DFT results

GaAlAsP (R3m) by r2SCAN with the gap of HSE06, with independent particles -> n_max at 1550 nm 2.97